{"formula": "CsTlTeF6", "sg": "P3", "xc": "r²SCAN shifted to the HSE06 gap+SOC", "n_o(589 nm)": 1.76, "refractive index n in the crystallographic c direction at λ = 589 nm": 1.69}
{"formula": "CoMnN2", "sg": "I-42d", "case": "(110) surface", "xc": "r²SCAN", "surface energy σ [J m⁻²]": 1.58}
{"formula": "Hf5Ge3", "sg": "P63/mcm", "xc": "r²SCAN", "rms vibrational amplitude of hafnium in the c direction at 298 K [Å]": 0.067, "298 K rms displacement ⟨u_⊥c²⟩^(1/2) of hafnium atoms [Å]": 0.062, "rms vibrational amplitude of germanium in the c direction at 298 K [Å]": 0.076, "298 K rms displacement ⟨u_⊥c²⟩^(1/2) of germanium atoms [Å]": 0.063}
{"formula": "Ga4SbP3", "sg": "Amm2", "xc": "Boltzmann equation in r²SCAN+rVV10", "wave-like tunneling fraction of the lattice thermal conductivity at room temperature from the Boltzmann transport equation with r2SCAN [%]": 0.27, "κ_L,max/κ_L,min at room temperature (r2SCAN, BTE)": 1.33, "minimum over directions of the lattice thermal conductivity κ_l at room temperature from r2SCAN Boltzmann transport [W/mK]": 24.95, "mean phonon Γ/ω at room temperature (r2SCAN BTE) [%]": 0.66, "average lattice thermal conductivity at room temperature (r2SCAN+rVV10) [W/mK]": 28.22}
{"formula": "Ir2Si on Cd2SeTe(110)", "xc": "r²SCAN", "interface energy per unit area [J m⁻²]": 1.20}
{"formula": "marcasite-type RuP2", "sg": "Pnnm", "case": "on the r2SCAN structure", "xc": "an optimally tuned hybrid with spin-orbit coupling", "calculated bandgap energy [eV]": 0.79, "measured": "optical gap = 1.0 eV (ceramic, 298 K, approximate, sintered, diffuse reflectance)"}
{"formula": "Pt3Mg", "sg": "I4/mmm", "xc": "MACE-MPA-0 (machine-learned potential)", "bulk elastic modulus [GPa]": 162}
{"formula": "ilmenite zinc metastannate", "case": "Ni substitutional on Sn (Ni_Sn)", "xc": "r²SCAN with HSE06 band edges", "remark": "further charges may be stable", "transition level ε(0/-1) measured from the VBM [eV]": 2.48, "transition level ε(0/-1) measured down from the CBM [eV]": 0.87, "transition level ε(-1/-2) measured from the VBM [eV]": 2.77, "transition level ε(-1/-2) measured down from the CBM [eV]": 0.58}